crystal; symmetry; case; functional; remark; result
Pb2PdCl6; P21/c; holes; HSE06+SOC; -; "Seebeck coefficient at 300 K (doping 1e+18 per cm³) 650 μV/K; Seebeck coefficient at 300 K (doping 1e+19 per cm³) 452 μV/K; Seebeck coefficient at 300 K (doping 1e+20 per cm³) 256 μV/K; Seebeck coefficient at 300 K (doping 1e+21 per cm³) 82 μV/K"
CaCuTeF; P4/nmm; holes; HSE06+SOC; -; "Seebeck coefficient at 300 K (doping 1e+18 per cm³) 487 μV/K; Seebeck coefficient at 300 K (doping 1e+19 per cm³) 290 μV/K; Seebeck coefficient at 300 K (doping 1e+20 per cm³) 111 μV/K; Seebeck coefficient at 300 K (doping 1e+21 per cm³) 59 μV/K"
Ge2Sb2S5; P-3m1, trigonal; holes in the valence band; HSE06+SOC; -; "Seebeck coefficient at 300 K (doping 1e+19 per cm³) 53 μV/K; Seebeck coefficient at 300 K (doping 1e+20 per cm³) 108 μV/K"
rubidium carbonate (Rb2CO3); P2_1/c, monoclinic; negative charge carriers (e⁻); HSE06+SOC; -; "Seebeck coefficient at 300 K (doping 1e+18 per cm³) -418 μV/K; Seebeck coefficient at 300 K (doping 1e+19 per cm³) -226 μV/K; Seebeck coefficient at 300 K (doping 1e+20 per cm³) -75 μV/K"
Sr2AgAuO4; C2/m, monoclinic; negative charge carriers (e⁻); r2SCAN+SOC; -; "Seebeck coefficient at 300 K (doping 1e+18 per cm³) -637 μV/K; Seebeck coefficient at 300 K (doping 1e+19 per cm³) -439 μV/K; Seebeck coefficient at 300 K (doping 1e+20 per cm³) -245 μV/K; Seebeck coefficient at 300 K (doping 1e+21 per cm³) -81 μV/K"
BaAl2Si2O8; P21/c; holes; HSE06+SOC; The holes are so heavy that they may hop rather than move in bands, which the calculation assumes; "Seebeck coefficient at 300 K (doping 1e+18 per cm³) 775 μV/K; Seebeck coefficient at 300 K (doping 1e+19 per cm³) 577 μV/K; Seebeck coefficient at 300 K (doping 1e+20 per cm³) 378 μV/K; Seebeck coefficient at 300 K (doping 1e+21 per cm³) 179 μV/K"
BaYAuTe2Se; Cmcm; holes; r2SCAN+SOC; The undoped crystal's own electrons and holes change the coefficient by 10 μV/K or more up to 10¹⁸ per cm³ at 900 K, and the second set's often at heavier doping and lower temperature too. Those values hang on the gap, and on giving electrons and holes the same relaxation time. r2SCAN usually makes a gap too narrow. HSE06 gives these bands a gap of 1.18 eV; "Seebeck coefficient at 300 K (doping 1e+18 per cm³) 369 μV/K; Seebeck coefficient at 300 K (doping 1e+19 per cm³) 185 μV/K; Seebeck coefficient at 300 K (doping 1e+20 per cm³) 66 μV/K; Seebeck coefficient at 300 K (doping 1e+21 per cm³) 24 μV/K"
YAgO2; P6_3/mmc, hexagonal; holes in the valence band; r2SCAN+SOC; -; "Seebeck coefficient at 300 K (doping 1e+18 per cm³) 798 μV/K; Seebeck coefficient at 300 K (doping 1e+19 per cm³) 599 μV/K; Seebeck coefficient at 300 K (doping 1e+20 per cm³) 401 μV/K; Seebeck coefficient at 300 K (doping 1e+21 per cm³) 203 μV/K"
NaBa4CuO4(CO3)2; I-42m, tetragonal; negative charge carriers (e⁻); r2SCAN+SOC; -; "Seebeck coefficient at 300 K (doping 1e+18 per cm³) -587 μV/K; Seebeck coefficient at 300 K (doping 1e+19 per cm³) -389 μV/K; Seebeck coefficient at 300 K (doping 1e+20 per cm³) -191 μV/K; Seebeck coefficient at 300 K (doping 1e+21 per cm³) -34 μV/K"
Au2SnF8; P-1; electrons; r2SCAN+SOC; -; "Seebeck coefficient at 300 K (doping 1e+18 per cm³) -777 μV/K; Seebeck coefficient at 300 K (doping 1e+19 per cm³) -578 μV/K; Seebeck coefficient at 300 K (doping 1e+20 per cm³) -380 μV/K; Seebeck coefficient at 300 K (doping 1e+21 per cm³) -180 μV/K"
CaMgNiH4; P213; holes; r2SCAN+SOC; -; "Seebeck coefficient at 300 K (doping 1e+18 per cm³) 751 μV/K; Seebeck coefficient at 300 K (doping 1e+19 per cm³) 553 μV/K; Seebeck coefficient at 300 K (doping 1e+20 per cm³) 355 μV/K; Seebeck coefficient at 300 K (doping 1e+21 per cm³) 160 μV/K"
SrPtO3; Cmcm, orthorhombic; holes in the valence band; r2SCAN+SOC; The undoped crystal's own electrons and holes change the coefficient by 10 μV/K or more up to 10¹⁸ per cm³ at 900 K, and the second set's often at heavier doping and lower temperature too. Those values hang on the gap, and on giving electrons and holes the same relaxation time. r2SCAN usually makes a gap too narrow. HSE06 gives these bands a gap of 2.86 eV; "Seebeck coefficient at 300 K (doping 1e+18 per cm³) 762 μV/K; Seebeck coefficient at 300 K (doping 1e+19 per cm³) 564 μV/K; Seebeck coefficient at 300 K (doping 1e+20 per cm³) 366 μV/K; Seebeck coefficient at 300 K (doping 1e+21 per cm³) 175 μV/K"
Ba3B6O11F2; P2_1, monoclinic; negative charge carriers (e⁻); r2SCAN+SOC; -; "Seebeck coefficient at 300 K (doping 1e+18 per cm³) -444 μV/K; Seebeck coefficient at 300 K (doping 1e+19 per cm³) -251 μV/K; Seebeck coefficient at 300 K (doping 1e+20 per cm³) -90 μV/K; Seebeck coefficient at 300 K (doping 1e+21 per cm³) -20 μV/K"
Cs2PoBr6; Fm-3m, cubic; negative charge carriers (e⁻); r2SCAN+SOC; -; "Seebeck coefficient at 300 K (doping 1e+18 per cm³) -565 μV/K; Seebeck coefficient at 300 K (doping 1e+19 per cm³) -372 μV/K; Seebeck coefficient at 300 K (doping 1e+20 per cm³) -209 μV/K; Seebeck coefficient at 300 K (doping 1e+21 per cm³) -73 μV/K"
C20H12FeN8Pd; P-1; holes; r2SCAN+SOC; -; "Seebeck coefficient at 300 K (doping 1e+18 per cm³) 664 μV/K; Seebeck coefficient at 300 K (doping 1e+19 per cm³) 466 μV/K; Seebeck coefficient at 300 K (doping 1e+20 per cm³) 271 μV/K; Seebeck coefficient at 300 K (doping 1e+21 per cm³) 100 μV/K"
barium calcium tungstate (Ba2CaWO6); C2/m, monoclinic; negative charge carriers (e⁻); HSE06+SOC; -; "Seebeck coefficient at 300 K (doping 1e+18 per cm³) -590 μV/K; Seebeck coefficient at 300 K (doping 1e+19 per cm³) -393 μV/K; Seebeck coefficient at 300 K (doping 1e+20 per cm³) -206 μV/K; Seebeck coefficient at 300 K (doping 1e+21 per cm³) -70 μV/K"